Li₃NaO₁₂Ta₄ [Im3̄]
functional: DFT-PBEsol
VRH Poisson's ratio: 0.192
polycrystalline P-wave velocity: 6.293 km s⁻¹
polycrystalline shear wave velocity: 3.886 km s⁻¹
Debye characteristic temperature from elastic data: 577.3 K